Computed values

La2ZnAl (space group No. 123) | r2SCAN | average volume of lanthanum atoms by Bader partitioning: 25.6 Å^3 | average volume of zinc atoms by Bader partitioning: 27.0 Å^3 | average volume of aluminum atoms by Bader partitioning: 30.3 Å^3
SrRu2Zn2C (space group P4/mmm) | r2SCAN | strontium 4d density of states at the Fermi energy per eV per strontium atom: 0.22 | ruthenium 4d density of states at the Fermi energy per eV per ruthenium atom: 0.84 | zinc 3d density of states at the Fermi energy per eV per zinc atom: 0.012 | carbon 2p density of states at the Fermi energy per eV per carbon atom: 0.12